DFT results

RbKAuP [P21/m] by r2SCAN+rVV10 => heat of formation -0.6 eV/atom
TiNb₂Al₂ [P4/mbm] by PBEsol => heat of formation -0.3 eV/atom
Ba₂PdS [R3̄m] by rMS-RPBEl => heat of formation -1.2 eV/atom
KGdSeS [P2/m] by MACE-MPA-0 (machine-learned potential) => heat of formation -1.8 eV/atom
ScICl [P1̄] by TM (remark: doubtful: it includes the strain energy of another functional's geometry) => heat of formation -1.7 eV/atom
Hf3TiS4Se4 [P-3m1] by vdW-DF-cx (remark: doubtful: it includes the strain energy of another functional's geometry) => heat of formation -1.6 eV/atom
AgPdSn₂ [P4/mmm] by LDA (remark: doubtful: it relaxed to a cell whose proportions differ from the given one's by over 8%) => heat of formation -0.1 eV/atom
TiW₂Mo₂C₅ [P3m1] by SCAN => heat of formation -0.2 eV/atom
CdAl₃Sb₄ [I4̄2m] by r2SCAN => heat of formation -0.2 eV/atom
Cu₃AsS₃Se [I4̄2m], randomly substituted solid solution by r2SCAN => heat of formation -0.3 eV/atom
FeRe₂N₃ [P4/mmm] by r2SCAN => heat of formation 0.0 eV/atom
La₂MgIr₃Sn₄ [P4̄m2] by r2SCAN => heat of formation -0.6 eV/atom
spinel-type dipotassium tetracyanozincate by r2SCAN+D3 => heat of formation -0.2 eV/atom [measured: formation enthalpy -100 kJ/mol, or -0.09422 eV/atom (298 K)]
Hf₂Fe₂Ir₄Co₃NiGa₄ [Fmm2] by PBEsol => heat of formation -0.5 eV/atom
scheelite-type CaZnF₄ by PBE0 => heat of formation -3.3 eV/atom
Ni₄Co₃V₉B₁₈N₁₈Cl₃₂ [Cm] by r2SCAN+rVV10 => heat of formation -1.4 eV/atom